First-principles data

We ran r²SCAN on tetragonal Al2Ni9Zr (space group P4/mmm, #123) and found that its unscreened intraband plasma energy is 2.82 eV, its minimum Drude plasma frequency over polarization directions is 2.33 eV, its lowest volume plasmon energy Ep is 17.42 eV, its plasmonic quality factor −ε1/ε2 at 633 nm is 0.34, its total solar absorptance of an opaque surface is 37 % and its visible transmittance T_vis at a film thickness of 10 nm is 19 %.
When monoclinic PuAg2LiO4 (space group P2/m, #10) is calculated with r2SCAN+U, the electric field gradient (EFG) Vzz at lithium nuclei is -0.182 ×10²¹ V/m², the ηQ(Li) is 0.57, the unsigned quadrupole coupling constant (QCC) of Li is 0.176 MHz and the highest Li NQR frequency is 0.093 MHz.
When V_Ru in high-temperature Ru2Ge3 (2a site (0, 0, 0.25), most favorable growth conditions for the defect) is calculated with r2SCAN with HSE06 band edges (remark: further charges may be stable), the E_form (EF at midgap) is 2.09 eV.
We ran r2SCAN+U on monoclinic MoCrLaCaO6 (space group Pc, #7) and found that its E_above_hull is 19 meV per atom and its ρ_calc is 5.87 g/cm^3.